Calculated properties

Within r2SCAN meta-GGA, Mg₂CuIn (I4/mmm) is found to have a formation energy per atom of 0.0 eV/atom.
Hf₂Ta₂CN₃ (P4mm) was studied in PET-OMat-S (machine-learned potential), where its formation energy per atom equals -1.3 eV/atom.
Within r2SCAN meta-GGA, Ti10HgPbSb4 (I422) is found to have a formation energy per atom of -0.4 eV/atom.
Within r2SCAN meta-GGA, Sr₂Pd₄SnAs₃ (P-4m2) is found to have a formation energy per atom of -0.8 eV/atom.
Within r2SCAN meta-GGA, Y₃Zr₂N₄ (C2/m) is found to have a formation energy per atom of -1.7 eV/atom.
TaMo₂ReSe₈ (Pmm2) was studied in rVV10, where its formation energy per atom equals -0.5 eV/atom.
Within r2SCAN+U, InCrTeO6 (P-31c) is found to have a formation energy per atom of -1.8 eV/atom.
Within r2SCAN+rVV10, In₅P₁₈ (P3m1) is found to have a formation energy per atom of 0.0 eV/atom.
SiB₂O₅ (Cmc2₁) was studied in r2SCAN meta-GGA, where its formation energy per atom equals -2.5 eV/atom.
SiCN2 (Pmn21) was studied in r2SCAN+D3(BJ) (remark: doubtful), where its formation energy per atom equals -0.2 eV/atom.
defect chalcopyrite cadmium thiogallate (I-4) was studied in r2SCAN+U, where its formation energy per atom equals -0.8 eV/atom.
Within LAK, SrAsO3 (C2/m) (remark: doubtful: it includes the strain energy of another functional's geometry) is found to have a formation energy per atom of -2.1 eV/atom.
YNaSe₂ (P-3m1) was studied in r2SCAN meta-GGA, where its formation energy per atom equals -2.0 eV/atom.
Pt₃Cu₂ (R-3m) was studied in rMS-RPBEl (remark: doubtful: it includes the strain energy of another functional's geometry), where its formation energy per atom equals -0.1 eV/atom.
Ti₄NbCo (C2/m) was studied in r2SCAN meta-GGA, where its formation energy per atom equals 0.0 eV/atom.
Within r2SCAN+rVV10, C₉H₅ClN₂OS (P-1) is found to have a formation energy per atom of 0.0 eV/atom.
Within r2SCAN+rVV10, C₁₄H₁₄Cl₄O (P-1) is found to have a formation energy per atom of -0.2 eV/atom.
Ce₂Fe₃CoP₄ (C222) was studied in r2SCAN meta-GGA, where its formation energy per atom equals -0.9 eV/atom.
HgInZrI6 (P312) was studied in r2SCAN+rVV10, where its formation energy per atom equals -0.7 eV/atom.
Within r2SCAN+U, ZnNiPtO4 (Imma) is found to have a formation energy per atom of -1.2 eV/atom.
FrRhF₆ (R-3) was studied in r2SCAN meta-GGA, where its formation energy per atom equals -2.1 eV/atom.
Within r2SCAN+U, ErCoO3 (Pnma) is found to have a formation energy per atom of -2.6 eV/atom.
Within r2SCAN0, Li₂Mo₂O₅(SeO₃)₂ (Pmn2₁) is found to have a formation energy per atom of -1.7 eV/atom.
Within r2SCAN+rVV10, Cs₂NaAuBr₆ (I4/mmm) is found to have a formation energy per atom of -1.3 eV/atom.